{"compound": "TiSiAs", "space_group": "P4/nmm", "method": "r²SCAN", "resistivity at 300 K of a square wire 8 nm wide in r2SCAN [μΩ cm]": 31.8}